According to r²SCAN, Zr₂Ni₉Al in P4/mmm has a ρλ product along the least favorable axis of 42.3 ×10⁻¹⁶ Ω m² and a spin polarization of the current of 4 %. According to r²SCAN+U, CuCd₂(PO₄)₂ in P1̄ has a theoretical band gap of 2.43 eV. According to r²SCAN, Sr₆ZrO₈ in Fm3̄m has an EFG Vzz (Sr) of 7.60 ×10²¹ V/m², a strontium electric field gradient (EFG) asymmetry parameter of 0.65, an absolute value of the nuclear quadrupole coupling constant of strontium of 56.0 MHz, a highest-frequency Sr NQR line of 9.01 MHz and an EFG Vzz (Zr) of 0.00 ×10²¹ V/m². According to r²SCAN, Cr₂ZrS₄ in C2/m (temperature: 300 K) (remark: metallic, and in good metals electrons carry most of the heat; the lattice part leaves out scattering by electrons, so may be too high) has a lattice thermal conductivity along the a axis within a single 100 nm grain of 2.7 W/m·K, a lattice thermal conductivity along the b axis within a single 100 nm grain of 3.9 W/m·K and a κL along c in a single 100 nm grain of 2.4 W/m·K. According to HSE06, N_O in Sr₄AlNbO₈ in P2₁/c (4e site (0.05, 0.71, 0.87)) (remark: further charges may be stable) has a triple donor level (3+/2+) below Ec of 4.36 eV, a double donor level (2+/+) above Ev of 1.66 eV, a double donor level (2+/+) below Ec of 2.95 eV, a transition level (+/-) above Ev of 1.80 eV and a transition level (+/-) below Ec of 2.81 eV. At the r²SCAN level, Zr2TiAgN in P4/mmm shows a slope of ln(magnetic moment) vs. ln(volume) of 1.95 and a bulk modulus (K) of 157 GPa. At the LDA level, the Sc₄Rh₂Ga (0001) surface in R3̄m (21.8 Å slab) shows a D(E) averaged from about 0.2 eV below to about 0.2 eV above EF of 0.648 states/eV per atom. According to r²SCAN, the (110) surface of HoAu4 in I4/m (ending in Au over Au and Ho) has a surface formation energy of 1.14 J m⁻². At the r²SCAN+rVV10 level, Sr₅BiP₂ in I4/mcm shows an electron count per formula unit in the interstitial region of 0.37. At the r²SCAN+rVV10 level, CoTaTe₃ in P2₁/m shows an atomic volume of 25.9 Å³/atom. According to r²SCAN with HSE06 band edges, Mg_Ga in beta-Ga₂O₃ (most favourable growth environment for this defect, position 4i, (x, y, z) = (0.34, 0, 0.19)) (remark: further charges may be stable) has a formation energy for EF in the middle of the band gap of 1.02 eV. At the HSE06 + spin-orbit coupling level, holes in NaBrO₃ in P2₁3 (remark: The holes are so heavy that they may hop rather than move in bands, which the calculation assumes) shows a (S²σ/τ)_max at T = 300 K of 17 ×10¹⁰ W/(m K² s), a (S²σ/τ)_max at T = 600 K of 14 ×10¹⁰ W/(m K² s) and a (S²σ/τ)_max at T = 900 K of 12 ×10¹⁰ W/(m K² s). According to r²SCAN, TlRa₂Ca₃Cu₄O₁₁ in Pmm2 has an atomic volume of 13.7 Å³/atom. At the r²SCAN level, LaAu4InAl2 in R-3m shows an atomic volume of 20.8 Å³/atom. At the r²SCAN level, BaSrMo₂O₈ in I4̄m2 shows a max. phonon frequency of 939 1/cm, a mean phonon frequency of 343 1/cm, a θD (from mean phonon frequency) of 657 K, a largest phonon band gap of 411 1/cm, a vibrational zero-point energy of 63.7 meV/atom and a specific heat at constant volume at 298 K of 0.424 J/g·K. At the r²SCAN level, Hf₃Mn₄Si₄ in Immm shows a plasma frequency of 1.52 eV, an RMS Fermi velocity of 1.82 ×10⁵ m/s, a product of electrical resistivity ρ and carrier mean free path λ of 42.6 ×10⁻¹⁶ Ω m², a lowest Drude plasma frequency of 0.85 eV, a largest principal plasma frequency of 1.91 eV and a resistivity–mean free path product along the best axis of 29.2 ×10⁻¹⁶ Ω m². According to HSE06, In₃Al₂As₂Sb₃ in Cm ((001) plane strained biaxially by -1%) has an atomic volume of 29.5 Å³/atom. According to r²SCAN+rVV10, CsSiTe₃ in Cc has a B/G of 1.99, a longitudinal wave speed cL of 2.26 km s⁻¹, a shear-wave speed cs of 1.24 km s⁻¹, a Debye sound velocity vD of 1.38 km s⁻¹, a T_Debye of 122 K and a minimal lattice thermal conductivity (k_min) of 0.23 W/m·K. According to r²SCAN+U, CaNiO₃ in P6₃/mmc has a theoretical band gap of 1.61 eV. According to AMSET without the carriers' screening of phonons (r²SCAN's bands fitted to HSE06's, with spin-orbit coupling), CuBe2GaSe4 in I-42m has a hole mobility at 600 K (AMSET) of 28 cm2/V·s, an AMSET power factor S²σ at optimal hole doping at 600 K of 15.2 μW/(cm K²), a S (AMSET, p = 10¹⁹ cm⁻³, T = 600 K) of 390 uV/K, a maximum p-type thermoelectric figure of merit at 600 K (assumed κL) of 0.55, an AMSET hole mobility along the second-best axis at 600 K of 29 cm2/V·s and an intrinsic hole–polar-phonon scattering rate at 600 K of 84.7 per ps. At the r²SCAN level, CsBe₄P₃ in P4/mmm (under uniaxial strain of -1% in the [100] direction) (remark: doubtful) shows an average ε∞ of 7.354 and a mean long-wavelength refractive index of 2.712. According to r²SCAN+U, Li2NiW2O8 in P-1 (at 300 K) has a frequency at which the normalised accumulated lattice thermal conductivity for 100 nm crystallites reaches 50% of 79 1/cm and a frequency at which the normalised accumulated lattice thermal conductivity for 100 nm crystallites reaches 90% of 306 1/cm. According to r²SCAN+rVV10 shifted to the HSE06 gap, Rb2CeAg2S4 in C2/m has a theoretical absorption onset relative to the band gap of 0.29 eV, a photon energy at which the direct absorption coefficient reaches 10 μm⁻¹ of 2.27 eV, a direct contribution to the absorption coefficient at 589 nm of 4.7 per μm and an ideal PCE at 0.5 μm absorber thickness (direct transitions only) of 19.6 %. According to r²SCAN+rVV10, amorphous As30Se39S31 (remark: a learned potential made the glass) has a material density of 3.778 g/cm^3, a Young's modulus of 14.310 GPa, an average atomic coordination of 2.293, an average nearest-neighbor bond length of 2.335 angstrom and an energy of formation ΔEf of -0.012 eV per atom.